{"formula": "Cu2CdGeTeSe3", "sg": "Cm", "case": "at 300 K", "xc": "r2SCAN+rVV10", "lattice contribution to the thermal conductivity parallel to a [W m⁻¹ K⁻¹]": 3.8, "phonon thermal conductivity along b [W m⁻¹ K⁻¹]": 4.0, "lattice part of the thermal conductivity along c [W m⁻¹ K⁻¹]": 3.5}
{"formula": "K2ScCrSe4", "sg": "P2/m", "xc": "r2SCAN+rVV10 shifted to the HSE06 gap", "computed offset of the absorption onset above the band gap [eV]": 0.33, "photon energy at which the direct absorption coefficient reaches 10 μm⁻¹ [eV]": 2.34, "direct absorption coefficient at 589 nm [per μm]": 1.0, "maximum theoretical PV efficiency for a 0.5-micrometer-thick absorber (direct absorption only) [%]": 18.3}
{"formula": "Na11Zn2O8", "sg": "Pmm2", "xc": "r2SCAN", "saturation magnetic polarisation Js [T]": 0.040, "spin polarization P at the Fermi energy [%]": -93}
{"formula": "Na2MnGe2Se6", "sg": "I4/mcm", "xc": "r2SCAN+rVV10", "bulk modulus B0 [GPa]": 22}
{"formula": "beta-NaFeO2-type zinc germanium nitride", "case": "C substituting for N, Wyck. 4a, frac. coords. 0.1 0.14 0.39", "xc": "r2SCAN with HSE06 band edges", "trap level Et − Ev (0/-) [eV]": 1.42, "trap depth Ec − Et (0/-) [eV]": 1.83}
{"formula": "Ag2Ga2TeS3", "sg": "C2", "case": "Te vacancy", "xc": "DD-RSH-CAM", "trap level Et − Ev (2+/0) [eV]": 1.26, "trap depth Ec − Et (2+/0) [eV]": 1.07, "trap level Et − Ev (0/-) [eV]": 1.50, "trap depth Ec − Et (0/-) [eV]": 0.83, "trap level Et − Ev (-/2-) [eV]": 1.96, "trap depth Ec − Et (-/2-) [eV]": 0.36}
{"formula": "In6NP4As", "sg": "P3m1", "case": "under 1 GPa", "xc": "r2SCAN+D4", "computed energy gap [eV]": 0.00}
{"formula": "P63/mcm Y5Ge3(10-10) on C2/m CuAl(11-2)", "xc": "r2SCAN+rVV10", "work of separation [J m⁻²]": 2.80, "minimum interfacial distance [Å]": 2.49, "V_CPD [eV]": -1.37}
{"formula": "Cs5LaBi4Te10", "sg": "C2/m", "xc": "r2SCAN+rVV10", "elastic shear modulus [GPa]": 15, "E [GPa]": 38}
{"formula": "Ti2SnO6", "sg": "P42/mnm", "xc": "r2SCAN+rVV10", "enthalpy of formation [eV atom⁻¹]": -2.87}
{"formula": "Cu4TiSe4", "sg": "I-42m", "case": "temp. 300 K", "xc": "r2SCAN", "phonon thermal conductivity in the a direction inside one 100 nm grain [W m⁻¹ K⁻¹]": 1.7, "lattice thermal conductivity κL of an individual 100 nm crystallite along the b axis [W m⁻¹ K⁻¹]": 1.7, "lattice contribution to the thermal conductivity along c within one grain of size 100 nm [W m⁻¹ K⁻¹]": 1.3}
{"formula": "NiCl2·2H2O", "sg": "C2/m", "xc": "HSE06", "computed energy gap [eV]": 4.42}
{"formula": "Ba4TiIr2O12", "sg": "P63mc", "xc": "r2SCAN", "enthalpy of formation [eV atom⁻¹]": -2.30}
{"formula": "zinc-blende aluminium phosphide", "sg": "F-43m", "case": "(111) plane strained biaxially by +3%, remaining dimensions unchanged", "xc": "PBEsol", "static dielectric constant κ": 11.0, "measured": "unstrained AlP (F-43m): static permittivity 9.8 (300 K)"}
{"formula": "Ga2RuO5", "sg": "C2/m", "xc": "r2SCAN", "magnetic moment per atom [Bohr magnetons per atom]": 0.00}
{"formula": "rhombohedral RbDyO2(0001)/tetragonal SrS2(112) junction", "xc": "r2SCAN+rVV10", "work of separation [J m⁻²]": 0.27, "minimum interfacial distance [Å]": 3.32, "interface dipole [eV]": -0.96}
{"formula": "ScAg4Sn", "sg": "P6/mmm", "case": "Sn-119 Moessbauer spectrometry", "xc": "r2SCAN", "Sn isomer shift relative to CaSnO3 or SnO2 [mm/s]": 2.02, "quadrupole splitting ΔEQ of Sn [mm/s]": 2.49, "Vzz at the Sn nucleus [×10²¹ V/m²]": -30.1, "η of the EFG at Sn": 0.00}
{"formula": "InCr5Se8", "sg": "C2/m", "xc": "r2SCAN+SOC", "magnetocrystalline anisotropy constant [MJ/m³]": 0.055, "E_MAE [meV per magnetic atom]": 0.021, "spin magnetization μ₀M [T]": 0.58}
{"formula": "Al4PAsSb2", "sg": "Cm", "xc": "MACE-MPA-0 (machine-learned potential)", "Hill shear modulus [GPa]": 30.49, "Hill-averaged Young's modulus [GPa]": 79.22, "VRH Poisson's ratio": 0.299, "HV (empirical estimate) [GPa]": 4.604, "longitudinal acoustic velocity (polycrystalline average) [km s⁻¹]": 5.342, "polycrystalline shear wave velocity [km s⁻¹]": 2.860}
{"formula": "Ag2GaBS4", "sg": "I-4", "xc": "r2SCAN", "atomic volume [Å³/atom]": 18.8}
{"formula": "wadeite-type Rb2TiSi3O9", "xc": "HSE06", "magnetic moment per atom [Bohr magnetons per atom]": 0.00}
{"formula": "Ca5Y4Ge10", "sg": "Amm2", "xc": "r2SCAN", "magnetic moment per atom [Bohr magnetons per atom]": 0.00}
{"formula": "(001)-oriented PbTe2 surface", "sg": "Pnnm", "case": "9.5 Å thick film", "xc": "SCAN", "surface ionization potential [eV]": 4.59}
{"formula": "CsGaSn2F8", "sg": "P-1", "xc": "r2SCAN", "hole mass 10° off the c-axis [mₑ]": 1.2, "hole eff. mass (21° from [1−10]) [mₑ]": 2.2, "hole eff. mass (20° from [110]) [mₑ]": 15}